Computed values

## orthorhombic perovskite O3SnSr in Pnma, Sb_Sn
r2SCAN with HSE06 band edges results
remark: further charges may be stable
ε(1+/0) − E_v: 3.51 eV
E_c − ε(1+/0): 0.02 eV

## AgZnPO4 in P21/c, interstitial Ag
r2SCAN with HSE06 band edges results
ε(1+/0) − E_v: 2.76 eV
E_c − ε(1+/0): 0.83 eV
ε(0/1-) − E_v: 2.89 eV
E_c − ε(0/1-): 0.70 eV

## BaZrN2 in P4/nmm, V on Zr's site
HSE06 hybrid DFT results
remark: further charges may be stable
ε(1+/0) − E_v: 1.21 eV
E_c − ε(1+/0): 0.86 eV

## tetragonal scheelite LuNbO4, W_Nb
r2SCAN with HSE06 band edges results
remark: further charges may be stable
ε(1+/0) − E_v: 3.98 eV
E_c − ε(1+/0): 1.37 eV

## SbSe2 in C2/m, V_Se, Wyckoff 4i, at 0.41 0 0.44 in direct coordinates
r2SCAN+rVV10 with HSE06 band edges results
remark: further charges may be stable
ε(0/2-) − E_v: 0.79 eV
E_c − ε(0/2-): 0.41 eV

## BeCd3Te4 in I-42m, I_Te
HSE06 hybrid DFT results
ε(1+/0) − E_v: 2.05 eV
E_c − ε(1+/0): 0.02 eV

## sapphire (Al2O3), Ga_Al
PBE0 results
remark: some electrons of Ga_Al(-2) may be the host's own
ε(0/2-) − E_v: 7.88 eV

## ScOCl in Pmmn, N on O's site
DD-RSH-CAM results
remark: further charges may be stable
ε(3+/2+) − E_v: 0.92 eV
E_c − ε(3+/2+): 6.93 eV
ε(2+/0) − E_v: 2.22 eV
E_c − ε(2+/0): 5.63 eV
ε(0/1-) − E_v: 3.09 eV
E_c − ε(0/1-): 4.75 eV

## Ag3BiO3 in I41, N on O's site, site 8b at 0.04 0.91 0.66
HSE06 hybrid DFT results
remark: further charges may be stable
ε(0/1-) − E_v: 0.94 eV
E_c − ε(0/1-): 1.68 eV

## hexagonal BaO3Ti in P6_3/mmc, O_i
HSE06 hybrid DFT results
remark: further charges may be stable; The perfect crystal gains by a distortion that a defect or a carrier set off in another calculation, so it is probably unstable at 0 K, and these numbers are for the undistorted form
ε(0/2-) − E_v: 2.27 eV
E_c − ε(0/2-): 1.04 eV

## Ba2GeS10Sb4 in P4_2/mbc, La_Ba
r2SCAN+rVV10 with HSE06 band edges results
remark: further charges may be stable
ε(1+/1-) − E_v: 1.41 eV
E_c − ε(1+/1-): 0.45 eV

## OSZn2 in I-42d, F_S
r2SCAN with HSE06 band edges results
ε(1+/0) − E_v: 2.53 eV
E_c − ε(1+/0): 0.03 eV

## orthorhombic Ba2In2O5, Cr_In, 4b site (0.25, 0.56, 0.03)
r2SCAN with HSE06 band edges results
remark: further charges may be stable
ε(3+/2+) − E_v: 0.18 eV
E_c − ε(3+/2+): 2.00 eV
ε(2+/1+) − E_v: 1.22 eV
E_c − ε(2+/1+): 0.97 eV

## Cu6SnWSe8 in F-43m, Sn on Cu's site
HSE06 hybrid DFT results
remark: further charges may be stable
ε(1+/0) − E_v: 1.03 eV
E_c − ε(1+/0): 0.02 eV

## cubic BaO3Sn, Sn_Ba
HSE06 hybrid DFT results
remark: further charges may be stable
ε(2+/0) − E_v: 1.47 eV
E_c − ε(2+/0): 1.04 eV

## N3WY in P2_1/m, V_N, crystallographic site 2e, x/a = 0.56, y/b = 0.25, z/c = 0.66
HSE06 hybrid DFT results
remark: further charges may be stable
ε(3+/2+) − E_v: 1.55 eV
E_c − ε(3+/2+): 0.84 eV
ε(2+/1+) − E_v: 1.57 eV
E_c − ε(2+/1+): 0.82 eV